formula & symmetry & case & theory & four-phonon scattering rate of heat-carrying phonons normalized to their total rate at 300 K (Boltzmann equation, r2SCAN functional) [%] & thermal-conductivity-weighted median phonon mean free path at 300 K from r2SCAN BTE calculations [nm] \\
\hline
pentalithium aluminate & Pbca, no. 61 & temperature: 300 & r²SCAN & 3.9 & 33.2 \\
Ge2Te3 & P-31m & - & r2SCAN+D4 & 5.6 & 31.1 \\
Na2VO3 & C2/c & temperature: 300 & r²SCAN & 9.9 & 16.1 \\